DFT results

According to r2SCAN+DMFT at 600 K with a fixed double counting, paramagnetic, with an assumed rate for phonons, tetragonal Al$_{5}$FeMn$_{4}$Si$_{5}$ (#107) (double counting: fixed, bands: r2scan, kelvin: 600) (remark: sensitive to the assumed scattering) has a DMFT thermopower in the paramagnetic state at 600 K of -116 μV K⁻¹.